We ran HSE06 hybrid DFT on Y2AgSi in Amm2 (remark: without LO-TO splitting) and found that its ω_max(Γ) is 257 cm-1.
When orthorhombic CaHfO3 in Pnma is calculated with r2SCAN meta-GGA, the effective mass of electrons is 0.95 m0.